Computed values

rhombohedral MgBeSe2 (R-3m, no. 166) was studied in r2SCAN, where its unit cell volume (hexagonal axes, 12 atoms) equals 210.8 Å³ and its volume per atom equals 17.57 Å³.

monoclinic In3S4 (C2/m, no. 12) was studied in HSE06, where its unit cell volume equals 324.0 Å³, its number of formula units Z equals 2 and its volume per atom equals 23.14 Å³.

Within r2SCAN, monoclinic Ga5As3Te3 (Cm, no. 8) is found to have a unit cell volume of 582.3 Å³, a number of atoms in the cell of 22 and a volume per atom of 26.47 Å³.

monoclinic Tl2MoO6 (P21/c, no. 14) was studied in r2SCAN, where its unit cell volume (Z = 4) equals 484.6 Å³.

rhombohedral Pb2BiI (R-3m, no. 166) was studied in r2SCAN+rVV10, where its unit cell volume (hexagonal axes) equals 440.3 Å³ and its number of formula units Z equals 3.

Ni2PtF8 (C2/m) was studied in HSE06 (remark: not the ground state), where its unit cell volume (Z = 2) equals 263.8 Å³.

tetragonal Mg5S4Te (I-4m2, no. 119) was studied in LDA, where its unit cell volume equals 485.8 Å³ and its number of atoms in the cell equals 20.

Within r2SCAN, orthorhombic Co3RhCu4Al8 (Imm2, no. 44) is found to have a unit cell volume (Z = 2) of 396.9 Å³.

rhombohedral TlCrS2 (R3m, no. 160) was studied in r2SCAN, where its unit cell volume (hexagonal axes, 12 atoms) equals 248.8 Å³.

tetragonal AgCuTl2Te4 (I-4, no. 82) was studied in PET-MAD-S 1.6 (machine-learned potential), where its unit cell volume equals 531.4 Å³ and its number of formula units Z equals 2.

Within r2SCAN+rVV10, Ag15In8Ga8MoTe16Se16 (P2) is found to have a unit cell volume (64 atoms) of 1846 Å³.

Within vdW-DF-C09, orthorhombic SrCaIr4Ge4 (Cmmm, no. 65) is found to have a unit cell volume (20 atoms) of 367.1 Å³.